Computed values

We ran r²SCAN with HSE06 band edges on substitutional chlorine on the oxygen site in orthorhombic perovskite strontium stannate (Pnma) (4c site (0.49, 0.25, 0.57), most favorable growth conditions for this defect) (remark: further charges may be stable) and found that its formation energy with Fermi level at valence band top (charge 0) is 3.35 eV.
When Si on Al's site in monoclinic AlNbO4 (C2/m) (in the growth that favours it most) is calculated with r²SCAN with HSE06 band edges (remark: further charges may be stable), the formation energy with Fermi level at valence band top (charge +1) is -2.44 eV.
When Ag vacancy in AgCuGeSe3 (Cc) (in the growth that favours it most) is calculated with r²SCAN with HSE06 band edges, the formation energy with Fermi level at valence band top (charge 0) is 0.61 eV and the formation energy with Fermi level at valence band top (charge -1) is 0.77 eV.
We ran r²SCAN+rVV10 with HSE06 band edges on a calcium-site vacancy in ordered Sr0.5Ca0.5Se (P4/nmm) (under the most favorable growth conditions for the defect) and found that its formation energy with Fermi level at valence band top (charge -2) is 3.95 eV.
We ran r²SCAN with HSE06 band edges on substitutional europium on the scandium site in scandium aluminate perovskite (under the most favorable growth conditions for the defect) and found that its formation energy with Fermi level at valence band top (charge -1) is 5.01 eV.
When a niobium-site vacancy in α-niobium dioxide (Wyckoff position 16f (0.13, 0.38, 0.22), at the chemical potential limit most favorable to the defect) is calculated with r²SCAN with HSE06 band edges (remark: further charges may be stable; The perfect crystal gains by a distortion that a defect or a carrier set off in another calculation, so it is probably unstable at 0 K, and these numbers are for the undistorted form), the formation energy with Fermi level at valence band top (charge -1) is 2.47 eV.
We ran r²SCAN+rVV10 with HSE06 band edges on N on S's site in AgInTeS (Cc) (in the growth that favours it most) and found that its formation energy with Fermi level at valence band top (charge 0) is 3.56 eV and its formation energy with Fermi level at valence band top (charge -1) is 3.60 eV.
We ran r²SCAN with HSE06 band edges on Ca vacancy in Ca4(CN2)N2 (Pnma) (site 4c at 0.38 0.25 0.88, in the growth that favours it most) and found that its formation energy with Fermi level at valence band top (charge +1) is 2.31 eV, its formation energy with Fermi level at valence band top (charge -1) is 4.32 eV and its formation energy with Fermi level at valence band top (charge -2) is 5.63 eV.